Calculated properties

| compound | space group | theory | conventional cell volume [Å³] | number of formula units Z |
|---|---|---|---|---|
| GaAlP2 | P-4m2 | PBE+D3 | 82.02 | 1 |